PBEsol gives Y5Se7 in C2/m a G of 33 GPa and an elastic modulus of 86 GPa.
r²SCAN predicts that Ga5Au2Sr in C2/m has a G of 27.6 GPa, an elastic modulus of 73.0 GPa, a ν of 0.32, a ρ_calc of 8.59 g/cc, an inverse volume compressibility of 65.8 GPa and a universal anisotropy of 0.74.
r²SCAN predicts that Y2Mn2GeSiC in Cm has a G of 63.7 GPa, an elastic modulus of 157 GPa, a ν of 0.23, a ρ_calc of 5.64 g/cc, an inverse volume compressibility of 96.2 GPa and a universal anisotropy of 0.87.
r2SCAN+U gives VMgO3 in Cmcm a G of 37 GPa and an elastic modulus of 100 GPa.
r2SCAN+rVV10 gives Bi2Sr9Te6 in P-31m a G of 17 GPa and an elastic modulus of 44 GPa.
r²SCAN predicts that Ta3AlB4 in Pmmm has a G of 124 GPa, an elastic modulus of 321 GPa, a ν of 0.29, a ρ_calc of 11.7 g/cc, an inverse volume compressibility of 256 GPa and a universal anisotropy of 0.70.
r²SCAN predicts that Pd2MgSc2 in P4/mbm has a G of 17.2 GPa, an elastic modulus of 48.8 GPa, a ν of 0.41, a ρ_calc of 5.67 g/cc, an inverse volume compressibility of 95.0 GPa and a universal anisotropy of 8.7.
r²SCAN predicts that ScMg3Pd4 in P4/mmm has a G of 35.1 GPa, an elastic modulus of 94.9 GPa, a ν of 0.35, a ρ_calc of 6.93 g/cc, an inverse volume compressibility of 107 GPa and a universal anisotropy of 2.3.
r²SCAN predicts that half-Heusler TiFeTe has a G of 83.1 GPa, an elastic modulus of 212 GPa, a ν of 0.28, a ρ_calc of 7.70 g/cc, an inverse volume compressibility of 157 GPa and a universal anisotropy of 0.23.
r2SCAN+U gives CrBiF6 in R-3 a G of 19.8 GPa, an elastic modulus of 44.5 GPa, a ν of 0.12, a ρ_calc of 5.32 g/cc, an inverse volume compressibility of 16.5 GPa and a universal anisotropy of 6.2.
r2SCAN+rVV10 predicts that Hf2SiAsTe2 in P-4m2 has a G of 36.7 GPa, an elastic modulus of 88.8 GPa, a ν of 0.21, a ρ_calc of 8.63 g/cc, an inverse volume compressibility of 40.8 GPa and a universal anisotropy of 2.4.
r²SCAN predicts that BaScSn in P4/nmm has a G of 20.2 GPa, an elastic modulus of 50.1 GPa, a ν of 0.24, a ρ_calc of 4.83 g/cc, an inverse volume compressibility of 31.9 GPa and a universal anisotropy of 0.64.
r2SCAN+rVV10 predicts that SnHf3O8 in Immm has a G of 104 GPa and an elastic modulus of 271 GPa.
r²SCAN gives In3AuCa2 in Pmm2 a G of 31.2 GPa, an elastic modulus of 77.0 GPa, a ν of 0.24, a ρ_calc of 6.74 g/cc, an inverse volume compressibility of 44.0 GPa and a universal anisotropy of 0.59.
r²SCAN predicts that In3Ag2Sr2 in C2/m has a G of 18.9 GPa, an elastic modulus of 49.5 GPa, a ν of 0.31, a ρ_calc of 6.46 g/cc, an inverse volume compressibility of 41.6 GPa and a universal anisotropy of 1.0.
r²SCAN predicts that Al3Re2W2 in I4/mmm has a G of 132 GPa and an elastic modulus of 334 GPa.
r²SCAN gives NaZn4As3 in R-3m a G of 29.8 GPa, an elastic modulus of 74.4 GPa, a ν of 0.25, a ρ_calc of 5.23 g/cc, an inverse volume compressibility of 46.2 GPa and a universal anisotropy of 0.92.
r2SCAN+U predicts that Ni4Zn3Sb2O12 in C2/c has a G of 67 GPa and an elastic modulus of 177 GPa.
r²SCAN predicts that Sr3Au4Ga4 in Immm has a G of 20.8 GPa, an elastic modulus of 56.1 GPa, a ν of 0.35, a ρ_calc of 8.47 g/cc, an inverse volume compressibility of 60.2 GPa and a universal anisotropy of 0.51.
r2SCAN+rVV10 gives SnZnCu2Te2Se2 in C2 a G of 25.1 GPa, an elastic modulus of 66.1 GPa, a ν of 0.32, a ρ_calc of 5.92 g/cc, an inverse volume compressibility of 60.4 GPa and a universal anisotropy of 0.87.
r²SCAN gives CrFeB in Ima2 a G of 169 GPa, an elastic modulus of 400 GPa, a ν of 0.18, a ρ_calc of 7.17 g/cc, an inverse volume compressibility of 211 GPa and a universal anisotropy of 0.10.
r²SCAN gives Pb3FeZr5 in P6_3/mcm a G of 61.4 GPa, an elastic modulus of 154 GPa, a ν of 0.26, a ρ_calc of 9.52 g/cc, an inverse volume compressibility of 106 GPa and a universal anisotropy of 0.03.
r2SCAN+U gives Cr2MnF8 in I-42m a G of 39.8 GPa, an elastic modulus of 107 GPa, a ν of 0.34, a ρ_calc of 4.21 g/cc, an inverse volume compressibility of 109 GPa and a universal anisotropy of 0.58.
r²SCAN predicts that Ga4ZnIr3Ca2 in P-4m2 has a G of 26.8 GPa, an elastic modulus of 74.5 GPa, a ν of 0.39, a ρ_calc of 9.15 g/cc, an inverse volume compressibility of 110 GPa and a universal anisotropy of 0.46.